r²SCAN+SOC gives Y3Sc2GaN6 [P4/mmm] (on the lattice of Y3Sc2InN6) a computed band gap of 0.6 eV.
DFT-HSE06 gives α-RuP4 [P21/c] a computed band gap of 1.5 eV. Experimentally, it has a band gap of 0.38 eV (r, CdP4 type, powder, 300 to 500 K, thermal gap, twice the resistivity activation energy, resistivity vs temperature).